Simulation summary

Calculations on CaYV2O6 (Pc) with r2SCAN+U yield a CBM effective mass of 3.60 m_e.
Calculations on tetragonal scandium chromium boride (ScCr2B2) (#139) with r2SCAN yield a principal EFG component Vzz at the Sc site of -2.18 ×10²¹ V/m², a scandium electric field gradient (EFG) asymmetry parameter of 0.00, an absolute value of eQV_zz/h at the scandium nucleus of 11.6 MHz, a highest nuclear quadrupole resonance frequency of scandium of 2.48 MHz, a principal EFG component Vzz at the Cr site of -2.38 ×10²¹ V/m² and a chromium electric field gradient (EFG) asymmetry parameter of 0.00.
Calculations on CaMgGeO4 olivine with r2SCAN yield a specific heat capacity at 300 K of 0.661 kJ/(kg K).
With QSGW with the vertex, we obtain for spinel MgSc2Te4 an Eg (QSGW with vertex corrections) of 1.56 eV and a minimum vertical gap Eg,dir at the vertex-corrected QSGW level of 1.56 eV.
With r2SCAN, we obtain for Zr5Au3S (P63/mcm) an unscreened plasma frequency of 2.11 eV, an rms electron group velocity at EF of 2.02 ×10⁵ m/s, a ρ0λ product of 25.6 ×10⁻¹⁶ Ω m², a plasma frequency along the direction where it is lowest of 1.52 eV, a largest principal value of ωp of 2.97 eV and a ρ × λ (best axis) of 14.8 ×10⁻¹⁶ Ω m².
With r2SCAN, we obtain for orthorhombic La-Y-Sc compound LaYSc4 (#63) a mean net atomic charge of La from Bader analysis of -0.21 e, a mean net atomic charge of Y from Bader analysis of 0.64 e and a mean net atomic charge of Sc from Bader analysis of -0.11 e.
With r2SCAN + SOC, we obtain for monoclinic C18H13Br2Cl (#5) a SOC-induced valence-band spin splitting of 0.00 meV and a conduction band spin-splitting energy of 5 meV.
With r2SCAN, we obtain for Hf2Pd2InSb (I-42d) a Pd–Sb nearest-neighbor distance of 2.72 Å, a Hf–Pd nearest-neighbor distance of 2.73 Å and a Pd–In nearest-neighbor distance of 2.76 Å.
Calculations on tetragonal magnesium rhodium boride (MgRh2B2) (#139) with MACE-MPA-0 (machine-learned potential) yield an elastic stiffness constant C44 of 78.25 GPa, a Hill-averaged Poisson ratio of 0.281, a polycrystalline longitudinal sound velocity of 6.014 km/s, a transverse elastic wave velocity in the polycrystal of 3.319 km/s and an elastic-constant Debye temperature TD of 484.1 K.
Calculations on tetragonal Ba-Pd-Ag-Sn compound BaPdAgSn2 (#119) with r2SCAN yield an absolute value of eQV_zz/h at the palladium nucleus of 34.5 MHz, a highest nuclear quadrupole resonance frequency of palladium of 10.3 MHz, a principal EFG component Vzz at the Ag site of 1.88 ×10²¹ V/m², a silver electric field gradient (EFG) asymmetry parameter of 0.00, a principal EFG component Vzz at the Sn site of 10.6 ×10²¹ V/m² and a tin electric field gradient (EFG) asymmetry parameter of 0.06.
Calculations on monoclinic Mg-Pt-Zn compound Mg6PtZn5 (#10) with r2SCAN yield a 5d-projected local density of states at the Fermi level per eV per platinum atom of 0.13 and a 3d-projected local density of states at the Fermi level per eV per zinc atom of 0.004.
With r2SCAN, we obtain for hexagonal lanthanum iridium indium silicide (La3IrIn3Si2) (#189) an electronic density of states at the Fermi level N(EF) of 0.27 per eV per atom.
With Boltzmann equation in r2SCAN, with La's mass set to 45, we obtain for LaCrO3 (Pnma) (temperature: 300, mass of: La, mass: 45.0) (remark: without scattering by spins) an average lattice thermal conductivity at 300 K (BTE, r2SCAN) with the atomic mass of one element changed of 7.45 W/(m·K), a maximum directional κL at 300 K from the r2SCAN phonon Boltzmann transport equation with one element's mass modified of 8.52 W/(m·K), a r2SCAN BTE phonon thermal conductivity κph in the direction of poorest heat conduction at 300 K, with one element assigned a different mass of 6.18 W/(m·K), a κ_lat anisotropy ratio (max/min) at 300 K from the r2SCAN phonon BTE with mass substitution on a single element of 1.38, an isotopically pure average lattice thermal conductivity at 300 K (r2SCAN, BTE, one element's mass changed) of 7.48 W/(m·K) and a κL along a at 300 K (BTE, r2SCAN, one element's mass modified) of 7.66 W/(m·K).
Calculations on monoclinic CrF4 (chromium tetrafluoride) (#15) with r2SCAN+U+rVV10 yield a F_vib(50 K) of 64 meV atom⁻¹, a F_vib(100 K) of 62 meV atom⁻¹, a F_vib(200 K) of 52 meV atom⁻¹, a F_vib(298 K) of 34 meV atom⁻¹, a F_vib(600 K) of -57 meV atom⁻¹ and a F_vib(1000 K) of -233 meV atom⁻¹.
Calculations on tetragonal Fe-Co-Ga compound FeCo3Ga2 (#123) with r2SCAN yield a resistivity–mean free path product along the worst axis of 21.6 ×10⁻¹⁶ Ω m² and a transport spin polarisation of 49 %.
Calculations on rhombohedral YNb3(PO4)6 (#146) with r2SCAN yield a principal EFG component Vzz at the Y site of 3.16 ×10²¹ V/m² and an yttrium electric field gradient (EFG) asymmetry parameter of 0.00.